Formula; Space group; System; Functional; Result
Pd14PtSe; Amm2, #38; -; r2SCAN meta-GGA; "(ρλ)_max (worst transport axis) 19.5 ×10⁻¹⁶ Ω m²; transport spin polarization -28 %"
ZnGe(As1−xPx)2 (x = 0.375); I-42d, #122; random substitutional alloy; HSE06 hybrid DFT; bandgap calculated with spin–orbit coupling (SOC) 1.44 eV
SrAu6Ga2; C2/m, #12; -; r2SCAN meta-GGA; "mean Bader atomic volume of strontium 18.3 Å^3; mean Bader atomic volume of gold 23.1 Å^3; mean Bader atomic volume of gallium 14.7 Å^3"
Y2ZnIn; P4/mmm; (110) surface, 10.1 Å film; r2SCAN+SOC; surface formation energy 1.1 J m-2
Pb2Pd(SeO3)2Cl2; P2_1/c, #14; -; HSE06 hybrid DFT; "optical permittivity ε_opt 4.08; optical index n 2.02; optical anisotropy Δn 0.062; sub-bandgap reflectance 0.114; electronic polarizability volume 29.1 Å³ per formula unit"
Zn(N3)2; C2, #5; -; r2SCAN meta-GGA; "C44 6.4 GPa; C55 3.7 GPa; C66 14.2 GPa; C15 -4.1 GPa; C25 2.4 GPa; C35 4.4 GPa"
Sr3IrAg; C2/m, #12; -; r2SCAN meta-GGA; "number of 5d electrons per iridium atom in filled states 8.4; barycentre of the filled part of the Ir 5d band referenced to the Fermi energy -2.68 eV; number of 4d electrons per silver atom in filled states 9.9; barycentre of the filled part of the Ag 4d band referenced to the Fermi energy -4.87 eV"
In3S2; R-3m, #166; -; r2SCAN+rVV10; "crystallographic density D_x 5.58 g/cc; signed distance to the hull of all other phases (positive above) 64 meV atom⁻¹; atomisation energy per atom 3.32 eV per atom; density of states at the Fermi level 0.16 per eV per atom"